Calculated properties

Task: estimate the HSE06 result for an Au-on-In substitution in A15 Nb3In (6.25% Au-doped).
Answer: electronic density of states near the Fermi level (within about 0.4 eV) 0.969 states/eV per atom

Task: estimate the r2SCAN result for orthorhombic titanium aluminum oxide Ti2AlO5 (No. 63).
Answer: electronic density of states near the Fermi level (within about 0.4 eV) 0.398 states/eV per atom

Q: What does optB88-vdW give for a neutral Al-on-Ti antisite in TiPt2Al (P4/mmm) (under -1% of biaxial strain in the (001) plane, 48-atom cell)?
A: The electronic density of states near the Fermi level (within about 0.4 eV) is 0.656 states/eV per atom.

Q: What does r2SCAN give for a Cu-on-Ni substitution (6-fold site) in monoclinic strontium calcium nickel boride Sr2CaNi7B2 (No. 12) (1 of 21 replaced)?
A: The electronic density of states near the Fermi level (within about 0.4 eV) is 0.347 states/eV per atom.

Task: estimate the HSE06 result for a neutral Se-on-S antisite in Y6PSe3S2 (C2/m) (36-atom cell).
Answer: electronic density of states near the Fermi level (within about 0.4 eV) 0.323 states/eV per atom

Q: What does BEEF-vdW give for a S-on-P substitution in orthorhombic Ag2 O4 P1 (No. 70) (1 of 6 replaced)?
A: The electronic density of states near the Fermi level (within about 0.4 eV) is 0.340 states/eV per atom.

Task: estimate the PBEsol result for the neutral C interstitial in tetragonal W-Mo-Cu-Al compound W3MoCu2Al10 (No. 123) (32-atom simulation cell).
Answer: electronic density of states near the Fermi level (within about 0.4 eV) 0.252 states/eV per atom

Task: estimate the HISS result for Ti substituting for Sc in YScCu2Ga2 (P-3m1) (1 in 6).
Answer: electronic density of states near the Fermi level (within about 0.4 eV) 0.350 states/eV per atom

Q: What does HISS give for Ca substituting for Pt in fluorite-type PtSn2 (Fm-3m) (1 in 8)?
A: The electronic density of states near the Fermi level (within about 0.4 eV) is 0.291 states/eV per atom.

Task: estimate the MS-B86bl result for triclinic cobalt nickel vanadium selenide CoNiV4Se8 (No. 2) (at 5 gigapascals).
Answer: electronic density of states near the Fermi level (within about 0.4 eV) 0.641 states/eV per atom

Task: estimate the PBEsol result for a neutral Bi-on-As antisite in tetragonal calcium bismuth arsenide Ca2BiAs (No. 123) (32-atom simulation cell).
Answer: electronic density of states near the Fermi level (within about 0.4 eV) 0.389 states/eV per atom

Task: estimate the PBEsol result for tetragonal Ag1 B1 F5 (No. 85).
Answer: electronic density of states near the Fermi level (within about 0.4 eV) 0.180 states/eV per atom

Task: estimate the HSE03 result for orthorhombic molybdenum nickel boride Mo3NiB3 (No. 63).
Answer: electronic density of states near the Fermi level (within about 0.4 eV) 0.296 states/eV per atom

Task: estimate the r2SCAN+SOC result for tetragonal Pt-Rh-Cu-Al compound Pt3RhCu2Al6 (No. 107).
Answer: electronic density of states near the Fermi level (within about 0.4 eV) 0.330 states/eV per atom

Task: estimate the MS-B86bl result for rhombohedral indium gallium aluminum arsenide In5GaAlAs7 (No. 160).
Answer: electronic density of states near the Fermi level (within about 0.4 eV) 0.466 states/eV per atom

Task: estimate the PBEsol+SOC result for a Ga-on-Sn substitution in Heusler MnCo2Sn (12.5% Ga-doped).
Answer: electronic density of states near the Fermi level (within about 0.4 eV) 0.483 states/eV per atom, net magnetic moment of the simulation cell (spin only) 39.19 μB, largest atomic spin magnetic moment 3.174 μB and largest absolute orbital contribution to an atom's magnetic moment 0.032 μB